First-principles data

La2ThSiTe3 (P212121); r²SCAN+rVV10; volume of the conventional unit cell 842.2 Å³; number of formula units Z 4
Cd5HgTe6 (P31m); SevenNet-l3i5 (machine-learned potential); unit cell volume (Z = 1) 438.4 Å³; volume per atom 36.54 Å³
HfCuPS (P3m1); r2SCAN; unit-cell volume 71.52 Å³; number of formula units Z 1
tetragonal PbSnTe<sub>2</sub> (P4/mmm); LDA; volume of the conventional unit cell (4 atoms) 124.9 Å³
NbNi2Al (P63/mmc); r2SCAN; unit cell volume (8 atoms) 107.2 Å³; volume per atom 13.41 Å³
orthorhombic IrPRh (Pnma); r2SCAN; unit cell volume (Z = 4) 162.8 Å³
monoclinic GaI<sub>2</sub> (Cm); r²SCAN+rVV10; conventional cell volume (Z = 4) 487.6 Å³
rhombohedral Mo<sub>2</sub>V<sub>5</sub> (R-3m); HSE06; volume of the unit cell (hexagonal axes, 21 atoms) 287.0 Å³
tetragonal Au<sub>2</sub>Co<sub>8</sub>ScTi (P-4m2); PBEsol; cell volume 151.1 Å³; number of formula units Z 1
bixbyite-type S<sub>3</sub>Tm<sub>2</sub>; PBEsol; cell volume 1892 Å³; number of atoms in the cell 80
tetragonal Co<sub>3</sub>MnNi<sub>12</sub> (P4/mmm); PBEsol; volume of the unit cell (16 atoms) 168.3 Å³
monoclinic Au<sub>5</sub>Ga<sub>2</sub>PbSn (Cm); PET-MAD-S 1.6 (machine-learned potential); volume of the conventional unit cell 376.2 Å³; number of formula units Z 2